Simulation summary

- PtPdW [Cmcm, No. 63], ε_biax = +1.2% in the (100) plane: PBEsol+DMFT electronic heat capacity coefficient γ 4.257 mJ/(mol K²)
- Pt2Fe [I4_1/amd, No. 141]: DFT (r2SCAN) energy above hull 4 meV/atom, cohesive energy 5.65 eV/atom, states at Fermi level 0.65 per eV per atom, unenhanced Sommerfeld coefficient 4.59 mJ/(mol K²), density 17.09 g/cm³, formation energy with spin-orbit coupling -0.289 eV/atom
- Ga5Ru6Ti [Cmmm, No. 65]: r2SCAN, harmonic, at constant volume harmonic heat capacity at 298 K by r2SCAN 280 J/(mol K)
- AlZn2Ni [P6_3/mmc, No. 194]: PBEsol+DMFT electronic heat capacity coefficient γ 2.412 mJ/(mol K²)